r²SCAN run on Fe1 Ga1 Pt1 Ti1 (F-43m, #216) finished: energy above the ground-state hull = 61 meV per atom, atomisation energy per atom = 5.09 eV atom⁻¹, total DOS at the Fermi energy = 0.33 per eV per atom, bare Sommerfeld coefficient = 3.12 mJ/(mol K²), density = 10.93 g/cm3, formation energy per atom including spin-orbit coupling = -0.616 eV atom⁻¹
r2SCAN+rVV10 run on Np3Te4 (I-43d) finished: energy above the ground-state hull = 0.0 meV per atom, atomisation energy per atom = 4.89 eV atom⁻¹, total DOS at the Fermi energy = 0.56 per eV per atom, bare Sommerfeld coefficient = 9.24 mJ/(mol K²), density = 9.63 g/cm3, formation energy per atom including spin-orbit coupling = -1.244 eV atom⁻¹
r2SCAN+rVV10 run on Co1 Ga1 La2 Sb1 (P4/mmm, #123) finished: energy above the ground-state hull = 148 meV per atom, atomisation energy per atom = 4.59 eV atom⁻¹, total DOS at the Fermi energy = 0.42 per eV per atom, bare Sommerfeld coefficient = 4.90 mJ/(mol K²), density = 6.96 g/cm3, formation energy per atom including spin-orbit coupling = -0.735 eV atom⁻¹
r2SCAN+rVV10 run on Fr2 Se3 Te2 (C2/m, #12) finished: energy above the ground-state hull = 45 meV per atom, total DOS at the Fermi energy = 0.07 per eV per atom, bare Sommerfeld coefficient = 1.19 mJ/(mol K²), density = 5.90 g/cm3, formation energy per atom including spin-orbit coupling = -0.673 eV atom⁻¹
r²SCAN run on Ir8 La1 Sr3 (R3m, #160) finished: energy above the ground-state hull = 31 meV per atom, atomisation energy per atom = 5.97 eV atom⁻¹, total DOS at the Fermi energy = 0.72 per eV per atom, bare Sommerfeld coefficient = 20.3 mJ/(mol K²), density = 14.1 g/cm3, formation energy per atom including spin-orbit coupling = -0.449 eV atom⁻¹
r2SCAN+U run on Ba1 Cr2 O8 Sc1 (P-3m1, #164) finished: energy above the ground-state hull = 70 meV per atom, total DOS at the Fermi energy = 0.41 per eV per atom, bare Sommerfeld coefficient = 11.5 mJ/(mol K²), density = 3.57 g/cm3
r²SCAN run on Sc7Mg2Co2 (Imm2) finished: energy above the ground-state hull = 121 meV per atom, atomisation energy per atom = 3.78 eV atom⁻¹, total DOS at the Fermi energy = 0.80 per eV per atom, bare Sommerfeld coefficient = 20.8 mJ/(mol K²), density = 3.31 g/cm3
r²SCAN run on Au1 Ca6 In2 (P4_2/mnm, #136) finished: energy above the ground-state hull = 17 meV per atom, atomisation energy per atom = 2.83 eV atom⁻¹, total DOS at the Fermi energy = 0.33 per eV per atom, bare Sommerfeld coefficient = 7.11 mJ/(mol K²), density = 3.95 g/cm3, formation energy per atom including spin-orbit coupling = -0.527 eV atom⁻¹